Computed values

With DFT-r2SCAN, we obtain for HgB4N4 (P-6m2) a magnetic moment per formula unit of 0.00 μB.

Calculations on rock salt InN (Fm-3m) with DFT-r2SCAN yield a magnetic moment per formula unit of 0.00 μB.

Calculations on Mg2In3N2 (I4/mmm) with r²SCAN+rVV10 yield a magnetic moment per formula unit of 0.00 μB.

Calculations on Ca5CuO6 (C2/m) with DFT-r2SCAN yield a magnetic moment per formula unit of 0.00 μB.

Calculations on FeNi2B (Pnma) with TM yield a magnetic moment per formula unit of 2.89 μB.

Calculations on ThCl2 (P63/mmc) with HSE06+D3 yield a magnetic moment per formula unit of 0.00 μB.

With DFT-r2SCAN, we obtain for BiAu3O6 (R3m) a magnetic moment per formula unit of 0.00 μB.

Calculations on AgTe3 (Im-3m) with r²SCAN+rVV10 yield a magnetic moment per formula unit of 0.00 μB.

With DFT-PBE, we obtain for V2Fe7Al3 (I4/mmm) a magnetic moment per formula unit of 3.13 μB.

Calculations on Ba6Sr7 (R-3m) with DFT-r2SCAN yield a magnetic moment per formula unit of 0.84 μB.

With r²SCAN+rVV10, we obtain for CdGaTeI3 (Cm) a magnetic moment per formula unit of 0.00 μB.

Calculations on La3Nb2N6 (I4/mmm) with DFT-r2SCAN yield a magnetic moment per formula unit of 0.00 μB.

With r²SCAN+U, we obtain for Sr2BiFeO6 (R3) (remark: the magnetic order is undecided) a magnetic moment per formula unit of 4.0 μB.

With DFT-r2SCAN, we obtain for Ni4Ga3Si (R3) a magnetic moment per formula unit of 0.00 μB.

Calculations on Sc2FeTl4Sn2 (I4/mmm) with DFT-r2SCAN (remark: another spin order may be lower) yield a magnetic moment per formula unit of 2.16 μB.

With DFT-r2SCAN, we obtain for Na2ThP2 (R-3m) a magnetic moment per formula unit of 0.00 μB.

Calculations on Ba3SnSe3S (R3m) with r²SCAN+rVV10 yield a magnetic moment per formula unit of 0.00 μB.

With DFT-PBE, we obtain for Sr2NbMo3P4 (P42/mcm) a magnetic moment per formula unit of 0.00 μB.

Calculations on Na2GeTeO6 (R-3) with DFT-r2SCAN yield a magnetic moment per formula unit of 0.00 μB.

Calculations on LaY2C6 (C2/m) with DFT-r2SCAN yield a magnetic moment per formula unit of 0.00 μB.

Calculations on TlNiCl3 (P63/mmc) with r²SCAN+rVV10 yield a magnetic moment per formula unit of 0.00 μB.

Calculations on GeNbO (P-421m) with DFT-r2SCAN (remark: the magnetic order is undecided) yield a magnetic moment per formula unit of 0.08 μB.

Calculations on Ca2Ta(PO4)3 (Fddd) with DFT-r2SCAN yield a magnetic moment per formula unit of 0.00 μB.

Calculations on YSe2 (Immm) with r²SCAN+rVV10 yield a magnetic moment per formula unit of 0.00 μB.

With DFT-r2SCAN, we obtain for TmMn6Al6 (Imm2) (remark: 4f moments left out) a magnetic moment per formula unit of 0.00 μB.

With DFT-PBEsol, we obtain for TcGe2 (I4/mmm) a magnetic moment per formula unit of 0.00 μB.

With DFT-r2SCAN, we obtain for TiNi6Si (P4/mmm) a magnetic moment per formula unit of 0.00 μB.

Calculations on Zr3N4 (I4/mmm) with DFT-r2SCAN yield a magnetic moment per formula unit of 0.00 μB.

With DFT-PBEsol, we obtain for Y3SiN (P4/mbm) a magnetic moment per formula unit of 0.43 μB.

With DFT-r2SCAN, we obtain for defect chalcopyrite CdGa2Te4 a magnetic moment per formula unit of 0.00 μB.

With LAK, we obtain for Fe2GeO4 (Fd-3m) (remark: other calculations of this phase find no net moment) a magnetic moment per formula unit of 8.00 μB.

Calculations on Nb2O3 (P4/m) with DFT-r2SCAN yield a magnetic moment per formula unit of 0.00 μB.